Computed values

When a V_{Mg} center in Mg3SeS2 (space group Immm) (Wyckoff site 2a, x = 0, y = 0, z = 0) is calculated with r2SCAN with HSE06 band edges (remark: further charges may be stable), the (−/2−) thermodynamic transition level above the valence band edge is 0.90 eV and the (−/2−) thermodynamic transition level below the conduction band edge is 2.32 eV.
When a F_{O} center in Zn3O(SO4)2 (space group P21/m) (2e site (0.13, 0.25, 0.01)) is calculated with DD-RSH-CAM, the (+/−) thermodynamic transition level above the valence band edge is 6.42 eV and the (+/−) thermodynamic transition level below the conduction band edge is 1.92 eV.